First-principles data

PBE+D3(BJ) predicts that hexagonal AlB<sub>3</sub>P<sub>4</sub> (P-6m2) has a unit cell volume of 140.3 Å³ and a number of formula units Z of 1.

LDA gives trigonal MgHg<sub>2</sub>S<sub>2</sub>Se (P3m1) a unit cell volume of 149.0 Å³, a number of atoms in the cell of 6 and a volume per atom of 24.83 Å³.

r2SCAN predicts that tetragonal Cr<sub>2</sub>Th<sub>3</sub>N<sub>6</sub> (I4/mmm) has a unit cell volume of 289.3 Å³, a number of formula units Z of 2 and a volume per atom of 13.15 Å³.

r2SCAN predicts that HfRu2TiN2 (Pm) has a unit cell volume of 74.47 Å³, a number of atoms in the cell of 6 and a volume per atom of 12.41 Å³.

MACE-MPA-0 (machine-learned potential) gives rhombohedral GaGeBi (R-3m) a unit cell volume (hexagonal axes) of 536.0 Å³ and a number of atoms in the cell of 18.

PBE predicts that orthorhombic YBi<sub>2</sub> (Cmce) has a unit cell volume of 738.2 Å³ and a number of formula units Z of 8.

LDA gives rhombohedral vanadium hemicarbide (R-3m) a unit cell volume (hexagonal axes, 9 atoms) of 94.85 Å³.

r2SCAN predicts that orthorhombic InGaV<sub>2</sub>As<sub>4</sub> (Amm2) has a unit cell volume of 392.4 Å³ and a number of formula units Z of 2.

r2SCAN gives monoclinic NaLaSe<sub>2</sub> (C2/m) a unit cell volume (40 atoms) of 1138 Å³ and a volume per atom of 28.44 Å³.

optB86b-vdW predicts that hexagonal caesium manganese bromide (P6<sub>3</sub>/mmc) has a unit cell volume (Z = 2) of 314.4 Å³.

LAK gives B2 caesium bromide a unit cell volume (Z = 1) of 80.87 Å³.

r2SCAN gives hexagonal LaNi<sub>2</sub>Be<sub>3</sub> (P6/mmm) a unit cell volume (6 atoms) of 80.04 Å³.